DFT results

formula	space group	case	functional	electronic specific heat coefficient Cel/T [mJ/(mol K²)]
ordered MnSi₀.₅Ge₀.₅	P2₁	biaxial ε∥ = +1.6%, (001) plane	PBEsol+DMFT	14.652
Mg₄Co₂Zn₃Cd₃	R3̄m	2/2 superlattice	PBEsol+DMFT	30.00